Simulation summary

According to HSE, NaCo₂AlF₈ (P2/m) has a calculated band gap of 5.21 eV.
At the r2SCAN+rVV10 level, amorphous Si56La30Ti14 oxide (remark: a learned potential made the glass; this method failed its lab check; its conductivities tend to be low) shows a κ_AF(300 K) of 0.692 W m⁻¹ K⁻¹ and a coefficient of thermal diffusivity at room temperature of 0.342 mm²/s.
According to HSE, a substitutional N impurity at the O site in monoclinic hafnium oxide (P2₁/c) has a metastable trap level E_t − E_v (4+/3+) of 1.31 eV, a metastable trap depth E_c − E_t (4+/3+) of 4.37 eV, a metastable trap level E_t − E_v (3+/2+) of 1.21 eV, a metastable trap depth E_c − E_t (3+/2+) of 4.48 eV, a metastable trap level E_t − E_v (2+/+) of 1.81 eV and a metastable trap depth E_c − E_t (2+/+) of 3.87 eV.
According to r2SCAN + SOC, Ba2SrTi2O7 (I4/mmm) has a hole-band spin splitting of 0.00 meV, a coefficient α of the SOC-induced valence-band spin splitting of 0.00 eV Å, a magnitude of the conduction-band spin splitting of 0.00 meV and a spin-splitting coefficient α_CB of 0.00 eV Å.
At the HSE06+D3(BJ) level, C₄H₂₀Cl₆Ir₂O₆ (P1̄) (-0.8% biaxial strain in the (001) plane) (remark: doubtful) shows a direction-averaged hole mass m_h (harmonic mean) of 7.548 m₀.
According to r2SCAN+rVV10, C₂₄H₂₂N₂O₂₂V₂ (P1̄) has a ⟨q_Bader⟩(N) of -1.35 e, a ⟨q_Bader⟩(H) of 0.45 e, a ⟨q_Bader⟩(V) of 1.98 e, a ⟨q_Bader⟩(C) of 0.67 e and a ⟨q_Bader⟩(O) of -1.24 e.
According to r2SCAN+rVV10, CoGaTaS5 (P-1) has a mass per unit volume of 5.08 g cm⁻³, a signed distance to the hull of all other phases (positive above) of 146 meV atom⁻¹ and a cohesion energy of 4.71 eV/atom.
According to r²SCAN, silver thioarsenate (Pmn2₁) has a constant-volume specific heat capacity at 298 K of 0.351 J g⁻¹ K⁻¹.
At the r2SCAN+rVV10 level, BaAgCdCl₆ (C2) shows a conduction-band effective mass of 15.00 m₀.
At the r²SCAN level, KAu(IO₃)₄ (P1) shows an energy above hull (E_hull) of 0.0 meV atom⁻¹, a cohesion energy of 2.87 eV/atom, a mass per unit volume of 5.20 g cm⁻³ and a DFT+SOC formation energy of -0.449 eV/atom.
At the r²SCAN level, the (101̄1) facet of Fe₃GaAl (R3̄m) shows a work function Φ of 4.35 eV.
At the r2SCAN+rVV10 level, Cs₂InBi₂ (C2/m) shows a plasma energy of 0.88 eV, a root mean square (RMS) electron velocity on the Fermi surface of 2.04 ×10⁵ m/s, a ρ_0 × λ of 147 ×10⁻¹⁶ Ω m², a min. plasma freq. of 0.59 eV, a largest principal plasma frequency of 1.19 eV and a ρλ product along the best axis of 90.8 ×10⁻¹⁶ Ω m².